formula, space group, case, theory, remark, result, observed
tetragonal LaCoGe, #129, -, r2SCAN, -, phonon contribution to the entropy (T = 50 K) 11.4 J/(mol K); phonon contribution to the entropy (T = 100 K) 38.4 J/(mol K); phonon contribution to the entropy (T = 200 K) 81.0 J/(mol K); phonon contribution to the entropy (T = 298 K) 108.9 J/(mol K); phonon contribution to the entropy (T = 600 K) 159.9 J/(mol K); phonon contribution to the entropy (T = 1000 K) 198.0 J/(mol K), -
tetragonal La₄Mn₃Sb₈, #121, -, r²SCAN+rVV10, -, E above hull 0.0 meV per atom; cohesion energy 4.23 eV/atom; DOS(EF) 0.29 per eV per atom; band-structure Sommerfeld coefficient γ_band 10.3 mJ/(mol K²); density ρ 6.74 g/cc; spin-orbit-corrected formation energy per atom -0.920 eV/atom, -
Ta₀.₈Si₀.₂ metallic glass, -, -, r2SCAN, a learned potential made the glass, Fermi-level density of states 0.66 per eV per atom; γ_bare 1.8 ×10⁻⁴ k_B/K per atom, -
amorphous Ta92Zr8 oxide, -, -, r²SCAN+rVV10, a learned potential made the glass, vibrational contribution to the entropy at 300 K 2.44 k_B per atom; zero-point energy (ZPE) 71.5 meV per atom, -
α-NaAlO₂, #166, -, "r²SCAN, quasi-harmonic to first order, at constant pressure, with the electrons' part, if any", -, heat capacity at constant pressure at 300 K (r2SCAN) 73.2 J/(mol K), NaAlO2 (Pna21): heat capacity = 73.34 J/(mol K) (298 K)
a-Sb₄₃Se₂₈Si₁₉Te₁₀, -, -, r²SCAN+rVV10, a learned potential made the glass, vibrational contribution to the entropy at 300 K 4.97 k_B per atom; zero-point energy (ZPE) 28.5 meV per atom, -
tetragonal NbMoTi₆, #123, -, PBEsol+DMFT, -, Sommerfeld parameter γ 36.528 mJ/(mol K²), -
amorphous Co87P13, -, -, r2SCAN, a learned potential made the glass, vibrational contribution to the entropy at 300 K 3.46 k_B per atom; zero-point energy (ZPE) 38.6 meV per atom, -
monoclinic PdAg₅Au₆, #12, -, r2SCAN, -, E above hull 18 meV per atom; cohesion energy 3.32 eV/atom; DOS(EF) 0.26 per eV per atom; band-structure Sommerfeld coefficient γ_band 7.4 mJ/(mol K²); density ρ 14.74 g/cc; spin-orbit-corrected formation energy per atom -0.077 eV/atom, -
CuCo2Se3, C2/m, -, "PET-OMat, harmonic, at constant volume, on a structure that the potential relaxed and DFT didn't", -, "lattice specific heat Cv at 298 K (harmonic phonons, ML potential) 142.2 J/(mol K)", -
hexagonal Ti₄ZnAlN₂, #187, -, r2SCAN, -, E above hull 15 meV per atom; cohesion energy 5.39 eV/atom; DOS(EF) 0.38 per eV per atom; band-structure Sommerfeld coefficient γ_band 7.04 mJ/(mol K²); density ρ 4.97 g/cc, -
tetragonal V₅Ga₃, #119, -, r2SCAN, -, E above hull 60 meV per atom; cohesion energy 4.21 eV/atom; DOS(EF) 0.48 per eV per atom; band-structure Sommerfeld coefficient γ_band 9.12 mJ/(mol K²); density ρ 7.07 g/cc, -
monoclinic BaIrAuBi₂, #11, -, r²SCAN+rVV10, -, E above hull 109 meV per atom; cohesion energy 4.21 eV/atom; DOS(EF) 0.47 per eV per atom; band-structure Sommerfeld coefficient γ_band 5.50 mJ/(mol K²); density ρ 11.87 g/cc; spin-orbit-corrected formation energy per atom -0.405 eV/atom, -
a-(PbO)₀.₅₄₈(Bi₂O₃)₀.₁₈₃(Al₂O₃)₀.₀₉₁(SiO₂)₀.₁₇₈, -, -, r²SCAN+rVV10, a learned potential made the glass, vibrational contribution to the entropy at 300 K 3.26 k_B per atom; zero-point energy (ZPE) 60.7 meV per atom, -
Ba3Se2S, C2/c, -, r²SCAN+rVV10, -, heat capacity at 50 K and constant volume 73.8 J/(mol K); heat capacity at 100 K and constant volume 120.6 J/(mol K); heat capacity at 200 K and constant volume 141.6 J/(mol K); heat capacity at 298 K and constant volume 145.8 J/(mol K); heat capacity at 600 K and constant volume 148.8 J/(mol K); heat capacity at 1000 K and constant volume 149.4 J/(mol K), -
tetragonal ZrNi₂Al₅, #139, -, PBEsol+DMFT, -, Sommerfeld parameter γ 5.976 mJ/(mol K²), -
orthorhombic Hf₄CoGa₃, #25, -, r2SCAN, -, E above hull 71 meV per atom; cohesion energy 5.32 eV/atom; DOS(EF) 0.53 per eV per atom; band-structure Sommerfeld coefficient γ_band 10.00 mJ/(mol K²); density ρ 11.38 g/cc; spin-orbit-corrected formation energy per atom -0.488 eV/atom, -
orthorhombic Fe₅Sn₂Si, #65, uniaxially strained by -1.5% along [010], PBEsol+DMFT, not the ground state, Sommerfeld parameter γ 56.088 mJ/(mol K²), -
Na3MgP, P4/nmm, -, "r²SCAN, harmonic, at constant volume", -, "constant-volume heat capacity at 298 K (r2SCAN, harmonic approximation) 117.5 J/(mol K)", -
monoclinic ScTiW₂C₃, #8, -, r2SCAN, -, E above hull 53 meV per atom; cohesion energy 7.30 eV/atom; DOS(EF) 0.38 per eV per atom; band-structure Sommerfeld coefficient γ_band 6.23 mJ/(mol K²); density ρ 9.81 g/cc; spin-orbit-corrected formation energy per atom -0.507 eV/atom, -
monoclinic La₃Mg₃Ni₂, #12, -, r²SCAN+DMFT at 600 K with a fixed double counting, -, magnetic-ion share of the DMFT DOS at the gap edge where that share is smaller (0 if gapless or if a wide band sets the gap) 0.00 %; electronic heat capacity coefficient by DMFT 14.00 mJ/(mol K²), -
farringtonite-type MgCo₂(PO₄)₂, -, -, r²SCAN+U, -, heat capacity at 50 K and constant volume 27 J/(mol K); heat capacity at 100 K and constant volume 86 J/(mol K); heat capacity at 200 K and constant volume 168 J/(mol K); heat capacity at 298 K and constant volume 216 J/(mol K); heat capacity at 600 K and constant volume 282 J/(mol K); heat capacity at 1000 K and constant volume 307 J/(mol K), -
monoclinic VPd₂Pt, #11, -, r2SCAN, -, E above hull 50 meV per atom; cohesion energy 4.98 eV/atom; DOS(EF) 0.70 per eV per atom; band-structure Sommerfeld coefficient γ_band 6.60 mJ/(mol K²); density ρ 12.91 g/cc; spin-orbit-corrected formation energy per atom -0.334 eV/atom, -
orthorhombic SnO(SeO₃), #46, -, r2SCAN, -, heat capacity at 50 K and constant volume 23.4 J/(mol K); heat capacity at 100 K and constant volume 52.8 J/(mol K); heat capacity at 200 K and constant volume 90.6 J/(mol K); heat capacity at 298 K and constant volume 112.2 J/(mol K); heat capacity at 600 K and constant volume 136.8 J/(mol K); heat capacity at 1000 K and constant volume 144.6 J/(mol K), -